DFT results

formula & space group & functional & result \\
\hline
GaInSb$_2$ & #156 & r²SCAN & unit cell volume (8 atoms) 255.1 Å³; volume per atom 31.89 Å³ \\
Li$_2$CuTaSe$_4$ & P$\bar{4}$2m, no. 111 & r2SCAN+rVV10 & volume of the unit cell (Z = 1) 212.7 Å³ \\
NiKRbP$_2$ & #63 & r²SCAN & volume of the unit cell 503.8 Å³; number of formula units Z 4 \\
HgZn$_3$Mg$_4$F$_8$ & #166 & PBEsol & unit cell volume (hexagonal axes) 801.4 Å³; number of atoms in the cell 48; volume per atom 16.70 Å³ \\